DFT results

crystal & symmetry & system & theory & remark & result \\
\hline
rock-salt TiC & Fm-3m & electrons & r2SCAN with spin–orbit coupling & The undoped crystal's own electrons and holes change the coefficient by 10 μV/K or more up to 10²¹ per cm³ at 300 K, up to 10²¹ at 600 K and up to 10²¹ at 900 K, and the second set's often at heavier doping and lower temperature too. Those values hang on the overlap, and on giving electrons and holes the same relaxation time. r2SCAN can close a real gap. HSE06 gives these bands no gap & Seebeck coefficient at 300 K (doping 1e+18 per cm³) -5 μV/K; Seebeck coefficient at 300 K (doping 1e+19 per cm³) -5 μV/K; Seebeck coefficient at 300 K (doping 1e+20 per cm³) -5 μV/K; Seebeck coefficient at 300 K (doping 1e+21 per cm³) -6 μV/K \\
Ga2S3 & Imm2 & N on S's site, site 4d at 0 0.33 0.24, in the growth that favours it most & r2SCAN with HSE06 band edges & further charges may be stable & formation energy with Fermi level in mid gap 1.35 eV \\
MgIn2Te2Se2 & C2 & electrons & HSE06 with spin–orbit coupling & - & highest power factor over relaxation time (300 K) 2.8 ×10¹⁰ W/(m K² s); highest power factor over relaxation time (600 K) 11 ×10¹⁰ W/(m K² s); highest power factor over relaxation time (900 K) 22 ×10¹⁰ W/(m K² s) \\
N5 Zr6 & I4/mmm & - & r²SCAN & - & shear modulus 102 GPa; Young's modulus 266 GPa \\
Ir2 Rh1 & P4/mmm & - & r²SCAN & - & interband ε2 (0.5 eV) 109; interband ε2 (0.75 eV) 70; interband ε2 (1 eV) 50; interband ε2 (1.25 eV) 42; interband ε2 (1.5 eV) 41; interband ε2 (2 eV) 38 \\
Au1 Br2 Cl1 Na4 & P2/m & - & TASK & - & calculated smallest direct gap 4.267 eV \\
Cs2AgAs & Cmcm & neutral Cs-on-Ag antisite, 32-atom cell & r²SCAN & - & calculated widest gap near the Fermi level 0.954 eV; calculated gap between filled and empty levels 0.954 eV \\
As3 P1 Pu4 & Pm$\bar{3}$m & under biaxial strain of +1.5% in the (001) plane & CHGNet 0.3.0 (machine-learned potential) & - & energy relative to the unstrained cell 3.634 meV/atom; mean in-plane stress, positive in tension 1.564 GPa \\